Computed values

At the r2SCAN+rVV10 level, GeSbTe3 (R-3) (remark: without LO-TO splitting) shows a top zone-centre optical mode of 290 cm⁻¹.
According to PET-OMAD-S (machine-learned potential), Li2YAlO4 (I-42m) (remark: without LO-TO splitting) has a top zone-centre optical mode of 698 cm⁻¹.
At the PBEsol level, Zn$_{2}$CaAs$_{2}$ (P$\bar{3}$m1, trigonal) (biaxially strained by -2% in the (0001) plane) (remark: without LO-TO splitting) shows a top zone-centre optical mode of 219 cm⁻¹.
At the HISS level, LaAlSeS (Pm) (+0.8% biaxial strain in the (001) plane) (remark: without LO-TO splitting) shows a top zone-centre optical mode of 341 cm⁻¹.
According to rev-vdW-DF2, YSeF (C2/m) (remark: without LO-TO splitting) has a top zone-centre optical mode of 346 cm⁻¹.
At the r2SCAN level, Hf$_{2}$N$_{2}$S (P$\bar{3}$m1, trigonal) (remark: without LO-TO splitting) shows a top zone-centre optical mode of 628 cm⁻¹.
At the rVV10 level, β-SeO$_{2}$ (remark: without LO-TO splitting) shows a top zone-centre optical mode of 856 cm⁻¹.
According to r2SCAN, ThNF (R$\bar{3}$m, rhombohedral) (remark: without LO-TO splitting) has a top zone-centre optical mode of 560 cm⁻¹.
At the PBEsol level, In$_{4}$Sb$_{3}$Bi (P$\bar{4}$3m, cubic) (biaxially strained by +3% in the (001) plane) (remark: without LO-TO splitting) shows a top zone-centre optical mode of 161 cm⁻¹.
According to PBEsol, GaNi$_{2}$Zr$_{3}$ (P4/mmm, tetragonal) (remark: without LO-TO splitting) has a top zone-centre optical mode of 215 cm⁻¹.
According to r2SCAN+rVV10, RhSb$_{3}$S$_{8}$ (R$\bar{3}$m, rhombohedral) (remark: without LO-TO splitting) has a top zone-centre optical mode of 343 cm⁻¹.
At the PET-MAD-S 1.6 (machine-learned potential) level, Hg$_{2}$Cd$_{3}$S$_{4}$Te (Imm2, orthorhombic) (biaxially strained by -3% in the (100) plane) (remark: without LO-TO splitting) shows a top zone-centre optical mode of 284 cm⁻¹.
At the MACE-MPA-0 (machine-learned potential) level, Sr2OTe (P4/nmm) (remark: without LO-TO splitting) shows a top zone-centre optical mode of 367 cm⁻¹.
At the r2SCAN level, RuTa2O6 (P42/mnm) (remark: without LO-TO splitting) shows a top zone-centre optical mode of 852 cm⁻¹.
According to PBEsol, KNaSn2Bi2 (P4mm) (remark: without LO-TO splitting) has a top zone-centre optical mode of 128 cm⁻¹.
At the LDA level, Sn2CGe (P63mc) (remark: without LO-TO splitting) shows a top zone-centre optical mode of 551 cm⁻¹.